Calculated properties

| formula | space group | functional | result |
|---|---|---|---|
| YbZrSi2 (ytterbium zirconium silicide) | Amm2 | PBE | volume of the unit cell 159.2 Å³; number of atoms in the cell 8; volume per atom 19.90 Å³ |
| Pb2O3 (lead oxide) | P21/c | MACE-MPA-0 (machine-learned potential) | unit-cell volume (Z = 4) 328.0 Å³ |
| orthorhombic N2SiZn | Pna21 | r²SCAN | conventional cell volume 164.7 Å³; number of formula units Z 4; volume per atom 10.29 Å³ |
| Pb4SSe2Te | Fmmm | PET-MAD-S 1.6 (machine-learned potential) | cell volume 971.4 Å³; number of atoms in the cell 32 |
| Ga3ScO6 | R-3 | GFN1-xTB (tight binding) | cell volume V (hexagonal axes) 611.6 Å³; number of atoms in the cell 60 |
| PbHgO2 (lead mercury oxide) | R-3m | r2SCAN+rVV10 | unit-cell volume (hexagonal axes) 243.4 Å³; number of atoms in the cell 12; volume per atom 20.28 Å³ |
| Na-Ba-Au compound NaBaAu4 | F-43m | r²SCAN | cell volume V 541.7 Å³; number of formula units Z 4 |
| CN4V5 | R-3m | GFN1-xTB (tight binding) | unit cell volume (hexagonal axes, Z = 3) 252.0 Å³ |
| Mn5W | C2/m | PBEsol | cell volume V 138.4 Å³; number of formula units Z 2 |
| Ag5BiF8 (silver bismuth fluoride) | I-4 | r²SCAN | cell volume (28 atoms) 392.6 Å³ |
| Cu11Al9 | C2/m | r²SCAN | unit-cell volume (40 atoms) 540.8 Å³ |
| InSc3O6 (indium scandium oxide) | R-3 | PBE | volume of the conventional unit cell (hexagonal axes, 60 atoms) 734.1 Å³ |
| TiGeO3 | R-3 | r²SCAN | conventional cell volume (hexagonal axes) 435.6 Å³; number of atoms in the cell 30 |
| BaCu4As3 (barium copper arsenide) | P4/mmm | r²SCAN | volume of the unit cell (Z = 1) 150.6 Å³ |
| Cu2Nb4O11 (copper niobium oxide) | Cc | r²SCAN | cell volume V 843.9 Å³; number of formula units Z 4; volume per atom 12.41 Å³ |
| Sc2LuAlO6 (scandium lutetium aluminum oxide) | R-3 | r2SCAN+D3(BJ) | unit cell volume (hexagonal axes) 341.0 Å³; number of formula units Z 3 |
| dhcp Ag | - | PBEsol | volume of the conventional unit cell 66.60 Å³; number of atoms in the cell 4; volume per atom 16.65 Å³ |
| Ca2MgScS4 (calcium magnesium scandium sulfide) | P2/m | r²SCAN | unit cell volume (Z = 1) 160.7 Å³ |
| GeS6W2 | C2/m | r2SCAN+rVV10 | unit cell volume 341.5 Å³; number of formula units Z 2 |
| Ti-Cr compound Ti5Cr | Cmmm | r²SCAN | volume of the unit cell 194.5 Å³; number of formula units Z 2 |
| Ti-Ta-Co compound Ti2TaCo3 | Imma | PBEsol | cell volume (Z = 4) 308.9 Å³; volume per atom 12.87 Å³ |
| Ba3HgNa2Po2Te2 | R-3m | r2SCAN+rVV10 | unit cell volume (hexagonal axes) 1124 Å³; number of formula units Z 3 |
| NbVC2 (niobium vanadium carbide) | R-3m | r²SCAN | unit-cell volume (hexagonal axes) 121.3 Å³; number of atoms in the cell 12; volume per atom 10.11 Å³ |
| Cs2ZnSiTe4 | I-42m | r2SCAN+SOC | unit cell volume 600.1 Å³; number of formula units Z 2 |